{"formula": "wurtzite GaSb", "xc": "r2SCAN+rVV10", "formation energy [eV/atom]": -0.2, "measured": "GaSb (zincblende, F-43m): formation enthalpy = -44 kJ/mol (298 K)"}
{"formula": "BaScGa2O6 (barium scandium gallium oxide)", "sg": "R-3, rhombohedral", "xc": "OFR2", "formation energy [eV/atom]": -2.3}
{"formula": "SrAuP (strontium gold phosphide)", "sg": "Cmc2_1, orthorhombic", "xc": "MS1", "remark": "doubtful: it includes the strain energy of another functional's geometry", "formation energy [eV/atom]": -0.9}
{"formula": "FeB2O4", "sg": "P-1, triclinic", "xc": "r2SCAN+U", "formation energy [eV/atom]": -2.3}
{"formula": "SrCl2", "sg": "P63/mmc", "xc": "RPA@r2SCAN", "formation energy [eV/atom]": -2.7, "measured": "SrCl2 (Fm-3m): formation enthalpy = -829 kJ/mol (298 K)"}
{"formula": "MgHg2Zn3Se6 (magnesium mercury zinc selenide)", "sg": "P3m1, trigonal", "xc": "optPBE-vdW", "formation energy [eV/atom]": -0.6}
{"formula": "Er2Al3N5", "sg": "Cmc21", "xc": "r²SCAN", "formation energy [eV/atom]": -1.7}
{"formula": "Li4AgI5 (lithium silver iodide)", "sg": "P3m1, trigonal", "xc": "r2SCAN+rVV10", "formation energy [eV/atom]": -1.1}
{"formula": "Zn2SeTe", "sg": "Cm, monoclinic", "xc": "GGA-PBEsol", "formation energy [eV/atom]": -0.5}
{"formula": "In2Ga2AsSb3", "sg": "Pm", "xc": "PET-OMat-S (machine-learned potential)", "formation energy [eV/atom]": -0.1}
{"formula": "RbHoMgCl6 (rubidium holmium magnesium chloride)", "sg": "P-31c, trigonal", "xc": "r2SCAN+rVV10", "formation energy [eV/atom]": -2.5}
{"formula": "Ta3Be2GaC", "sg": "P3m1", "xc": "r²SCAN", "formation energy [eV/atom]": -0.2}